Simulation summary

Ag3AuIn8 (Pm-3m); r²SCAN; volume of the unit cell 288.1 Å³; number of atoms in the cell 12; volume per atom 24.01 Å³
CuAlBr4 (I-4); GGA-PBEsol; volume of the unit cell (Z = 2) 345.3 Å³
Cd7In3O2 (Cmmm); r²SCAN; volume of the unit cell 521.3 Å³; number of formula units Z 2
zinc-blende copper(I) bromide; B3LYP; volume of the unit cell 199.6 Å³; number of atoms in the cell 8; volume per atom 24.95 Å³